First-principles data

Q: What does DFT (LDA) give for the (11-20) CsNa5Bi2 surface (P3m1, no. 156) (13.6 Å film) (remark: doubtful: it includes the strain energy of another functional's geometry)?
A: The surface energy is 0.40 J m⁻².

Q: What does r2SCAN+rVV10 give for the (100) surface of PtSnSe (P213)?
A: The surface energy is 1.14 J m⁻².

Task: estimate the DFT-r2SCAN result for the (11-23) LiBaSnTaO6 surface (R3, no. 146) (remark: may be polar).
Answer: surface energy 1.23 J m⁻²

Q: What does TM give for the (100) TlHfS2F surface (P21/m, no. 11) (15.0 Å film) (remark: doubtful: it includes the strain energy of another functional's geometry)?
A: The surface energy is 0.18 J m⁻².

Task: estimate the DFT-r2SCAN result for the (10-11) LuPtSn surface (P-62m, no. 189).
Answer: surface energy 1.28 J m⁻²

Q: What does DFT-r2SCAN give for the (0001) surface of PrPa2O6 (P-3m1)?
A: The surface energy is 1.07 J m⁻².

Task: estimate the DFT-r2SCAN result for the (101) Sc3RuC4 surface (Immm, no. 71).
Answer: surface energy 2.14 J m⁻²

Q: What does DFT-r2SCAN give for the (310) MgSi2 surface (P4332, no. 212)?
A: The surface energy is 0.40 J m⁻².

Task: estimate the DFT-r2SCAN result for the (001) ThCr2Si2-type LaCo2Si2 surface (I4/mmm, no. 139).
Answer: surface energy 1.42 J m⁻²

Task: estimate the DFT-r2SCAN result for the (0001) surface of Li2Zr3N4 (R-3m).
Answer: surface energy 0.47 J m⁻²

Task: estimate the DFT-HSE06 result for the (101) Ta4FeZn surface (P4/mcc, no. 124) (5.8 Å film) (remark: doubtful: it includes the strain energy of another functional's geometry).
Answer: surface energy 2.72 J m⁻²

Task: estimate the r2SCAN+U result for the (110) MgAlCrO4 spinel surface (Imma, no. 74) (top layer a half layer of Mg, then AlCrO4).
Answer: surface energy 1.65 J m⁻²